Calculated properties

the Boltzmann equation for a metal (on r2SCAN's electron-phonon coupling, with PBEsol's spin-orbit correction) gives trigonal Zr$_2$LuN$_3$ (space group P-3m1) (spin-orbit: if heavy) a phonon-limited electrical resistivity at room temperature of 21.04 μΩ-cm, an electrical resistivity due to phonon scattering at room temperature in the direction of highest conductivity (r²SCAN plus any spin-orbit coupling correction) of 18.75 μΩ-cm, a resistivity anisotropy ρ$_{max}$/ρ$_{min}$ (r2SCAN, with any spin-orbit correction) of 1.48, an electron mean free path λ at room temperature (r2SCAN, with any SOC correction) of 6.0 nm, a τ$_{Drude}$ (300 K, r2SCAN, SOC-corrected where applicable) of 6.4 fs and a line resistivity at 8 nm linewidth and 300 K (square cross-section, r2SCAN with any spin-orbit coupling correction) of 29.5 μΩ-cm.